{"formula": "AlLiSi₂O₆", "sg": "C222", "case": "mercury substituting for aluminum, 1 in 4", "xc": "WC", "remark": "doubtful: it includes the strain energy of another functional's geometry", "substitution energy [eV]": 9.00}